WNbNaO6 (space group No. 74) was studied in r²SCAN, where its cell volume equals 555.8 Å³ and its number of formula units Z equals 4. Na2ZnSiSe4 (space group I-42m) was studied in r²SCAN, where its cell volume equals 416.0 Å³ and its number of atoms in the cell equals 16. Pt3Se4Te2 (space group No. 156) was studied in PBE+D3(BJ), where its cell volume equals 189.2 Å³, its number of formula units Z equals 1 and its volume per atom equals 21.03 Å³. Within HSE, AgPbP (space group R3m) is found to have a cell volume (hexagonal axes) of 267.8 Å³ and a number of formula units Z of 3. Within MACE-MPA-0 (machine-learned potential), Na2ScSbTe4 (space group P2/m) is found to have a cell volume (Z = 1) of 246.9 Å³. Within r²SCAN, GaMn3 (space group No. 221) is found to have a cell volume of 57.00 Å³, a number of atoms in the cell of 4 and a volume per atom of 14.25 Å³. Within r2SCAN+U, CaTiF4 (space group R-3m) is found to have a cell volume (hexagonal axes) of 223.4 Å³ and a number of atoms in the cell of 18. LiSbS2 (space group No. 31) was studied in HSE, where its cell volume (8 atoms) equals 193.1 Å³. Within r²SCAN, PbK2F4 (space group No. 55) is found to have a cell volume of 268.9 Å³, a number of atoms in the cell of 14 and a volume per atom of 19.21 Å³. Within r2SCAN+rVV10, strontium phosphide (space group No. 122) is found to have a cell volume (Z = 16) of 2402 Å³. Within SevenNet-0 (machine-learned potential), RuHf3Ca4O12 (space group No. 123) is found to have a cell volume (Z = 1) of 268.8 Å³ and a volume per atom of 13.44 Å³. Within r2SCAN+SOC, CdHgS2 (space group R3m) is found to have a cell volume (hexagonal axes) of 613.2 Å³, a number of atoms in the cell of 24 and a volume per atom of 25.55 Å³. Within GGA-PBEsol, Hg5Pb3Te8 (space group No. 156) is found to have a cell volume of 613.9 Å³ and a number of atoms in the cell of 16. magnesium silicon nitride (space group No. 160) was studied in DFT-LDA, where its cell volume (hexagonal axes) equals 126.6 Å³, its number of atoms in the cell equals 12 and its volume per atom equals 10.55 Å³. CoFePtNi (space group Pmmm) was studied in SevenNet-l3i5 (machine-learned potential), where its cell volume (Z = 1) equals 49.03 Å³ and its volume per atom equals 12.26 Å³. Cu2AgCsS2 (space group No. 12) was studied in r²SCAN, where its cell volume equals 344.3 Å³ and its number of atoms in the cell equals 12.